{"formula": "platinum indium telluride (Pt2InTe3)", "sg": "P-3m1", "xc": "r²SCAN+rVV10, harmonic", "min. cell-doubling phonon freq. (r2SCAN, imaginary as negative) [cm-1]": 34, "highest Γ-point phonon frequency without LO-TO splitting (r2SCAN) [cm-1]": 183, "r2SCAN wavenumber of the lowest Γ-point optical phonon (negative when imaginary) [cm-1]": 66, "mean phonon wavenumber at the r²SCAN level [cm-1]": 118, "r2SCAN zero-point vibrational energy [meV atom⁻¹]": 21.9, "ω_upper/ω_lower of the lowest phonon gap (r2SCAN, 1 if none)": 1.06}